## Eu$_3$Si$_2$S$_8$ (R-3c)
r²SCAN results
net magnetic moment: 19.00 μB/formula unit

## BaFeVF$_7$ (C2)
PBE+U results
total magnetic moment per formula unit: 0.00 μB

## CaCoBO4 (Ccc2)
r²SCAN results
magnetic moment: 0.00 μB/formula unit

## LiUCu$_2$P$_2$ (P-3m1)
GGA-PBE results
net magnetic moment: 2.74 μB per formula unit

## Ag2Hg2SiTeS4 (P21)
r²SCAN results
magnetic moment per formula unit: 0.00 μB

## IrNO$_2$F$_6$ (Cmmm)
HSE06+D3 results
remark: other calculations of this phase find no net moment
magnetic moment per formula unit: 2.0 μB

## Fe$_6$SiGe$_2$ (P-62m)
optB88-vdW results
magnetic moment per formula unit: 11.99 μB

## Ni$_4$Au (C2/m)
PBEsol+SOC results
remark: another spin order may be lower
total spin moment per formula unit: 2.43 μB

## Zn4BiVO8 (C2/m)
r²SCAN results
total magnetic moment per formula unit: 0.10 μB

## La$_2$Ag (I4/mmm)
r²SCAN results
magnetic moment: 1.34 μB per formula unit

## Be(BF$_4$)$_2$ (I-42d)
r²SCAN results
net moment: 0.00 μB/formula unit

## KCoGa4 (Pmma)
r2SCAN+rVV10 results
magnetic moment: 0.00 μB/formula unit

## TiVS$_4$ (P2/m)
r2SCAN+D3(BJ) results
remark: another spin order may be lower
total magnetic moment per formula unit: 1.05 μB

## triclinic MnH10As4O16 (P-1)
r2SCAN+U+rVV10 results
total magnetic moment per formula unit: 0.00 μ_B

## Sc$_8$Se$_3$S$_4$ (C2/m)
r²SCAN results
total magnetization: 0.00 μB per formula unit

## Fe$_3$CoPdNi (Amm2)
LDA results
remark: another spin order may be lower
magnetic moment: 10.05 μB/formula unit